Simulation summary

| formula | space group | method | bulk modulus [GPa] |
|---|---|---|---|
| Nb2VCN2 | I4mm | PET-OMAD-S (machine-learned potential) | 285 |